{"compound": "Ta2Ir2AlSb", "space_group": "I-42d, tetragonal", "method": "DFT (r2SCAN)", "conventional cell volume [Å³]": 455.2, "number of formula units Z": 4, "volume per atom [Å³]": 18.97}
{"compound": "ordered Sb2Te1.5Se1.5", "space_group": "R3m, rhombohedral", "method": "r2SCAN+rVV10", "conventional cell volume (hexagonal axes) [Å³]": 900.9, "number of atoms in the cell": 30, "volume per atom [Å³]": 30.03}
{"compound": "V2MnCoSb2", "space_group": "R3m, rhombohedral", "method": "DFT-PBE", "conventional cell volume (hexagonal axes, Z = 3) [Å³]": 295.3, "volume per atom [Å³]": 16.41}
{"compound": "CdCu", "space_group": "P4mm, tetragonal", "method": "vdW-DF2", "conventional cell volume (6 atoms) [Å³]": 109.5}